Simulation summary

Task: estimate the PBEsol result for K2SbNbO6 in P4/mmm, #123.
Answer: unit cell volume (10 atoms) 126.2 Å³

Task: estimate the r2SCAN result for HfTaSi in Ima2, #46.
Answer: unit cell volume 205.5 Å³ and number of formula units Z 4

Task: estimate the PBEsol result for HfPdSi in Pnma, #62.
Answer: unit cell volume (Z = 4) 188.8 Å³

Q: What does r2SCAN-L give for SrPd2GeP in I4mm, #107?
A: The unit cell volume (10 atoms) is 190.1 Å³.

Q: What does MACE-MPA-0 (machine-learned potential) give for Ag10AlCd in C2/m?
A: The unit cell volume is 431.4 Å³ and the number of formula units Z is 2.

Q: What does r2SCAN+SOC give for Mo3Rh in Pm-3n, #223?
A: The unit cell volume is 121.7 Å³ and the number of atoms in the cell is 8.

Task: estimate the rev-vdW-DF2 result for ZrSn3Te4S4 in P2/m, #10.
Answer: unit cell volume 335.2 Å³ and number of atoms in the cell 12

Task: estimate the r2SCAN+SOC result for Li6AsSb in P-6m2, #187.
Answer: unit cell volume (8 atoms) 143.7 Å³

Q: What does r2SCAN give for MnPdP in P-62m?
A: The unit cell volume (9 atoms) is 130.5 Å³.

Q: What does PBEsol give for L12 NbZn3 in Pm-3m, #221?
A: The unit cell volume (Z = 1) is 58.19 Å³.

Task: estimate the PBEsol result for CsBiN in C2/m, #12.
Answer: unit cell volume 435.8 Å³, number of formula units Z 4 and volume per atom 36.31 Å³

Task: estimate the PBEsol result for NaVBr6 in F-43m, #216.
Answer: unit cell volume 984.3 Å³ and number of atoms in the cell 32

Q: What does r2SCAN+rVV10 give for Ba4Au3 in R-3m, #166?
A: The unit cell volume (hexagonal axes) is 739.6 Å³ and the number of formula units Z is 3.

Q: What does SCAN+rVV10 give for Ge3Si in R3m, #160?
A: The unit cell volume (hexagonal axes) is 260.6 Å³ and the number of atoms in the cell is 12.

Q: What does r2SCAN give for BaSrCa4P4 in C2/m, #12?
A: The unit cell volume is 597.9 Å³ and the number of formula units Z is 2.

Q: What does SCAN give for WN in P6_3mc, #186?
A: The unit cell volume (4 atoms) is 46.09 Å³.

Task: estimate the optB88-vdW result for GaBPSb in R3m.
Answer: unit cell volume (hexagonal axes, Z = 3) 234.2 Å³

Q: What does PBEsol give for Al4MgZnS8 in F-43m?
A: The unit cell volume is 1020 Å³ and the number of atoms in the cell is 56.

Q: What does r2SCAN give for Y2In4O9 in P-3c1, #165?
A: The unit cell volume (30 atoms) is 399.6 Å³ and the volume per atom is 13.32 Å³.

Q: What does HSE06 give for Ta2PdSi2 in Immm, #71?
A: The unit cell volume is 149.6 Å³ and the number of atoms in the cell is 10.

Task: estimate the r2SCAN result for Ti2TaN3 in P-3m1.
Answer: unit cell volume (Z = 1) 59.28 Å³

Task: estimate the r2SCAN result for Mg2SnSiO6 in R3.
Answer: unit cell volume (hexagonal axes) 298.4 Å³ and number of atoms in the cell 30

Q: What does MEAM (force field) give for CrCo3 in Pm-3m, #221?
A: The unit cell volume is 44.31 Å³ and the number of atoms in the cell is 4.

Task: estimate the PBEsol result for ZrSiO4 in P2, #3.
Answer: unit cell volume 282.6 Å³, number of formula units Z 3 and volume per atom 15.70 Å³

Task: estimate the r2SCAN result for LiCmSe2 in I4_1/amd, #141.
Answer: unit cell volume 393.6 Å³, number of atoms in the cell 16 and volume per atom 24.60 Å³

Task: estimate the HSE06 result for AgSbF6 in R-3.
Answer: unit cell volume (hexagonal axes) 470.4 Å³ and number of atoms in the cell 24

Q: What does r2SCAN give for MgBe8P6 in P2/m, #10?
A: The unit cell volume (Z = 2) is 407.4 Å³.

Q: What does SevenNet-0 (machine-learned potential) give for GdNi3PdIn in R3m?
A: The unit cell volume (hexagonal axes) is 281.8 Å³ and the number of atoms in the cell is 18.

Q: What does PBEsol give for LaTaP2 in R-3m, #166?
A: The unit cell volume (hexagonal axes, Z = 3) is 238.7 Å³.

Task: estimate the r2SCAN+rVV10 result for C20H26FNO2 in P1, #1.
Answer: unit cell volume 430.5 Å³, number of formula units Z 1 and volume per atom 8.610 Å³

Q: What does PBEsol give for Nb2NiAl3 in P63/mmc?
A: The unit cell volume is 175.1 Å³ and the number of atoms in the cell is 12.

Q: What does LDA give for Mg3Zn2O5 in I4/mmm, #139?
A: The unit cell volume is 184.9 Å³ and the number of formula units Z is 2.